DFT results

monoclinic Nb6TeSe2 in #12 by r²SCAN+rVV10 -> cell volume 725.0 Å³, number of atoms in the cell 36, volume per atom 20.14 Å³
Rb3CsCl3I in Pm-3m by SevenNet-l3i5 (machine-learned potential) -> cell volume 349.1 Å³, number of atoms in the cell 8